Simulation summary

compound  symmetry  system  functional  remark  result
UPt2  Cmcm  -  r2SCAN  -  states at the Fermi level per eV per atom of its element (U 6d) 0.33; states at the Fermi level per eV per atom of its element (U 5f) 1.09; states at the Fermi level per eV per atom of its element (Pt 5d) 0.11
Mg2VN3  C2/c  cell parameters taken from Mg2TaN3  mTASK  -  calculated band gap 1.1 eV
CsNiRhBr6  P312  -  HSE06  -  sizes of the largest moments within atomic spheres (Ni) 1.65 μB
wurtzite ZnO  P63mc  N on O's site next to interstitial Li  HSE06  N_O–Li_i(+4) may not be converged; the host may rearrange around N_O(+3)  binding energy (positive if they attract) (N_O(+3) + Li_i(+1) → N_O–Li_i(+4)) -1.14 eV
La2AuZn4Al3  P-4m2  -  r2SCAN  -  field gradient Vzz (La) 4.57 ×10²¹ V/m²; field gradient's asymmetry (La) 0.42; quadrupole coupling size (La) 22.8 MHz; highest NQR line (La) 4.79 MHz
TaMo3  P21/m  -  r2SCAN  -  width of hyperbolic range 0.00 eV; mean interband ε2 from 800 to 2500 nm 43
LiScSe2  P-3m1  cell parameters taken from LiScS2  r²SCAN0  -  calculated band gap 2.4 eV
RbTi2Br8  P-1  -  r²SCAN+U+rVV10  -  energy of formation -1.4 eV per atom
MgTaCoB6  Pmma  -  r2SCAN  -  net moment 0.0 μB per atom
NaSr3RuO6  R-3c  -  r2SCAN  -  electron mass (in the ab plane) 8.7 m_e; electron mass (along c) 11 m_e
SrZn3Al2  P6/mmm  -  r2SCAN  -  wavelength (dip in reflectance) 580 nm; reflectance (dip in reflectance) 65 %
Sr3Pt4Ge2  C2/m  -  r2SCAN  -  elastic constant (C44) 31.4 GPa; elastic constant (C55) 23.0 GPa; elastic constant (C66) 13.7 GPa; elastic constant (C15) -6.3 GPa; elastic constant (C25) -14.7 GPa; elastic constant (C35) 4.7 GPa
C14H12CoN4O2  C2/c  -  r²SCAN+rVV10  -  mean electron mass 12.00 electron masses
CaHfIr2Al  I-4m2  -  r2SCAN  -  mean Bader charge (Ca) 1.43 e; mean Bader charge (Hf) 1.57 e; mean Bader charge (Ir) -2.40 e; mean Bader charge (Al) 1.80 e
FrPaF6  R-3  -  r2SCAN  -  volume 20 Å³ per atom
Sc5NbN6  C2/m  -  r2SCAN  -  elastic constant (C11) 470 GPa; elastic constant (C12) 114 GPa; elastic constant (C13) 113 GPa; elastic constant (C22) 472 GPa; elastic constant (C23) 114 GPa; elastic constant (C33) 470 GPa
Ta4TiWMo10  Cmmm  -  PET-OMat-S (machine-learned potential)  -  shear modulus (Hill average) 77.92 GPa; Young's modulus (Hill average) 210.0 GPa; highest zone-centre vibration of the computed cell 273.4 cm⁻¹; energy of mixing from Ta2TiMo5 and Ta2WMo5 in the I4/mmm structure -4.685 meV/atom; Poisson's ratio (Hill average) 0.347; longitudinal speed of sound in a polycrystal 5.230 km/s
Cs3AsO3  P213  -  HSE06  -  calculated least direct gap 4.51 eV; calculated band gap with spin-orbit coupling 4.37 eV
FrGa3Cl8  C2/m  -  r²SCAN+rVV10  -  mean Bader charge (Fr) 0.91 e; mean Bader charge (Ga) 1.37 e; mean Bader charge (Cl) -0.63 e
perovskite CaHfS3  -  lithium-on-calcium substitution, under the most favorable growth conditions for the defect  r²SCAN with HSE06 band edges  further charges may be stable  formation energy with Fermi level at valence band top (charge +3) 0.45 eV; formation energy with Fermi level at valence band top (charge +1) 1.25 eV; formation energy with Fermi level at valence band top (charge -1) 1.72 eV
SrCaZnBi2  Cmc2_1  -  r²SCAN+rVV10  -  energy above hull 0.0 meV/atom; cohesive energy 3.03 eV/atom; density 6.59 g/cm³; formation energy with spin-orbit coupling -0.823 eV/atom
MoZn  I4/mmm  -  r2SCAN  -  permittivity at 633 nm (ε1) 5.6; permittivity at 633 nm (ε2) 24
wurtzite InP  P63mc  -  r²SCAN+rVV10  -  mean on site force constant (In) 144 N/m; mean on site force constant (P) 167 N/m
Ca2YAgTe4  P2/m  -  r²SCAN+rVV10  -  electron mass (along b) 0.25 m_e; electron mass (along [101]) 0.29 m_e; electron mass (along [10−1]) 9.3 m_e
TaAs(001) on a Cu(110) substrate, lattice match 3  -  -  r²SCAN+rVV10  -  shortest distance across 2.49 Å
ureyite (NaCrSi2O6)  -  at T = 600 K  r²SCAN+U  -  frequency below which heat is carried (50%) 90 cm-1; frequency below which heat is carried (90%) 402 cm-1
HfZr2S3Te3  Cm  (001) biaxial strain, ε = -1.2%  r²SCAN+D3(BJ)  -  density of states within about 0.2 eV of the Fermi level 0.156 states/eV per atom; energy relative to the unstrained cell 2.919 meV/atom; mean in-plane stress, positive in tension -1.389 GPa
TiTaMn  Imma  -  r2SCAN  -  plasma frequency 3.52 eV; rms Fermi velocity 3.81 ×10⁵ m/s; resistivity times mean free path 16.5 ×10⁻¹⁶ Ω m²; lowest plasma frequency 2.95 eV; highest plasma frequency 4.17 eV; resistivity times mean free path along best axis 12.3 ×10⁻¹⁶ Ω m²
FrMgPO4·6H2O  F-43m  -  r2SCAN  -  energy of formation -1.5 eV per atom
LiNb2O5  Cmcm  -  r2SCAN  -  vibrational free energy (50 K) 67 meV/atom; vibrational free energy (100 K) 66 meV/atom; vibrational free energy (200 K) 58 meV/atom; vibrational free energy (298 K) 43 meV/atom; vibrational free energy (600 K) -40 meV/atom; vibrational free energy (1000 K) -205 meV/atom
Ra3Sb2S8  P-3m1  -  r²SCAN+rVV10  -  mean electron mass 0.47 electron masses
TaPtAl  F-43m  -  PBEsol  -  volume 18 Å³ per atom